Calculated properties

## NiTcO5 (C2/c)
r2SCAN+U results
electron mass (at 4° from c): 0.98 m_e
electron mass (at 4° from the normal to the bc plane): 20 m_e

## Na5AuSe12 (P21)
r2SCAN+rVV10 results
electron mass (along b): 1.6 m_e
electron mass (at 10° from [101]): 2.2 m_e
electron mass (at 2° from [10−1]): 4.4 m_e

## C16H11N5S2 (P-1)
r2SCAN+rVV10 results
electron mass (at 4° from c): 1.2 m_e
electron mass (at 4° from the normal to the ac plane): 5.9 m_e
electron mass (normal to the bc plane): 48 m_e

## α-manganese thiogallate
r²SCAN results
electron mass (at 29° from the normal to the ab plane): 0.34 m_e
electron mass (at 7° from [10−1]): 0.43 m_e
electron mass (along b): 0.70 m_e

## BaNb2F12 (P1)
r²SCAN results
electron mass (at 14° from the normal to the ac plane): 37 m_e

## Na2CdUS4 (P2/m)
r²SCAN results
electron mass (along b): 3.1 m_e
electron mass (at 10° from a): 4.1 m_e
electron mass (at 10° from the normal to the ab plane): 13 m_e

## (C4H6O2N2)(C2H2O4)·2H2O (P-1)
r2SCAN+rVV10 results
electron mass (at 6° from [11−1]): 8.6 m_e
electron mass (at 24° from [1−1−1]): 19 m_e
electron mass (at 17° from [1−11]): 39 m_e

## Cs2RbPbBr5 (Immm)
r2SCAN+rVV10 results
electron mass (along a): 0.10 m_e
electron mass (along b): 3.4 m_e

## ordered Sn0.5Ge0.25Si0.25 (I-42d)
r²SCAN results
electron mass (in the ab plane): 0.033 m_e
electron mass (along c): 0.033 m_e

## FeS2O6 (P-1)
r2SCAN+U results
electron mass (at 8° from [111]): 5.7 m_e
electron mass (at 15° from [1−11]): 7.1 m_e
electron mass (at 19° from [10−1]): 23 m_e

## Rb2OsO2Cl4 (I4/mmm)
r2SCAN+rVV10 results
electron mass (in the ab plane): 10 m_e
electron mass (along c): 8.4 m_e

## C11H12O6 (P-1)
r2SCAN+rVV10 results
electron mass (at 5° from [011]): 1.8 m_e
electron mass (at 22° from [110]): 12 m_e
electron mass (at 14° from [1−11]): 17 m_e